DFT results

| Compound | Space group | Method | Remark | Result |
|---|---|---|---|---|
| In5Ga3Bi8 | C2/m | HSE12s | - | volume of the unit cell 920.2 Å³; number of formula units Z 2 |
| orthorhombic Ge$_{2}$Si$_{2}$C | Imm2 | DFT (PBEsol) | - | volume of the unit cell (Z = 4) 337.1 Å³ |
| YNiCu | Pmma | r2SCAN meta-GGA | - | volume of the unit cell (Z = 2) 105.9 Å³ |
| Ca2Cu2BiAs | P-6m2 | r2SCAN meta-GGA | - | volume of the unit cell 134.5 Å³; number of formula units Z 1 |
| orthorhombic V$_{2}$NaO$_{5}$ | Pmmn | DFT (PBEsol) | - | volume of the unit cell 196.2 Å³; number of formula units Z 2 |
| monoclinic SrSb$_{2}$ | P2$_{1}$/m | DFT (PBEsol) | - | volume of the unit cell (6 atoms) 182.4 Å³ |
| hexagonal TlZnLa | P6$_{3}$/mmc | r2SCAN meta-GGA | - | volume of the unit cell (Z = 2) 157.3 Å³ |
| tetragonal Hg$_{2}$OTe | I-42d | SevenNet-l3i5 (machine-learned potential) | doubtful: it relaxed to a cell whose proportions differ from the given one's by over 8% | volume of the unit cell (16 atoms) 408.9 Å³ |
| triclinic AuIn$_{2}$LaO$_{6}$ | P-1 | r2SCAN0+SOC | - | volume of the unit cell (Z = 1) 135.4 Å³; volume per atom 13.54 Å³ |
| rhombohedral AuScTe$_{2}$ | R-3m | DFT (PBEsol) | - | volume of the unit cell (hexagonal axes) 376.8 Å³; number of formula units Z 3 |
| tetragonal Ag$_{3}$RuMg$_{4}$ | P4/mmm | revTPSS | - | volume of the unit cell 136.4 Å³; number of formula units Z 1 |
| FrRaF3 | R-3c | r2SCAN+rVV10 | - | volume of the unit cell (hexagonal axes) 788.1 Å³; number of formula units Z 6; volume per atom 26.27 Å³ |
| tetragonal AlK$_{5}$Se$_{4}$ | P-42m | HSE06 hybrid DFT | - | volume of the unit cell 330.7 Å³; number of atoms in the cell 10 |
| rhombohedral GaCuPdLa | R3m | vdW-DF-cx | - | volume of the unit cell (hexagonal axes) 236.3 Å³; number of formula units Z 3 |
| RbAuS2 | P4/mbm | DFT (PBEsol) | - | volume of the unit cell 208.3 Å³; number of atoms in the cell 8 |
| AlInO3 | R-3 | r2SCAN meta-GGA | - | volume of the unit cell (hexagonal axes, 30 atoms) 315.8 Å³; volume per atom 10.53 Å³ |
| monoclinic ordered As$_{2}$SSeBr$_{0.5}$Cl$_{1.5}$ | Pm | PBE+D3(BJ) | - | volume of the unit cell 279.1 Å³; number of atoms in the cell 12 |
| rhombohedral ordered Na$_{0.5}$Li$_{0.5}$Ta$_{0.5}$Nb$_{0.5}$O$_{3}$ | R3 | MACE-MPA-0+D3(BJ) (machine-learned potential) | - | volume of the unit cell (hexagonal axes, 30 atoms) 344.7 Å³; volume per atom 11.49 Å³ |
| tetragonal Ni$_{5}$Fe$_{7}$ | P4/mmm | r2SCAN meta-GGA | - | volume of the unit cell 135.8 Å³; number of formula units Z 1 |
| monoclinic Ir$_{5}$Mn | C2/m | r2SCAN meta-GGA | - | volume of the unit cell (Z = 2) 168.5 Å³ |
| monoclinic ordered Sc$_{2}$Te$_{0.5}$Se$_{2.5}$ | C2 | PET-OMat-S (machine-learned potential) | - | volume of the unit cell 511.3 Å³; number of atoms in the cell 20; volume per atom 25.57 Å³ |
| monoclinic MoTiHf$_{2}$Si$_{2}$ | P2$_{1}$/m | PET-MAD-S 1.6 (machine-learned potential) | - | volume of the unit cell 201.4 Å³; number of formula units Z 2 |
| trigonal ScInCu$_{2}$O$_{4}$ | P-3m1 | rev-vdW-DF2+U | - | volume of the unit cell 106.8 Å³; number of formula units Z 1 |
| trigonal Ca$_{6}$N$_{3}$HCl$_{2}$ | P-3m1 | r2SCAN+rVV10 | - | volume of the unit cell 212.5 Å³; number of formula units Z 1 |